Computed values

tetragonal BaSrOS [P4/mmm] / PBE / conventional cell volume 102.6 Å³ / number of formula units Z 1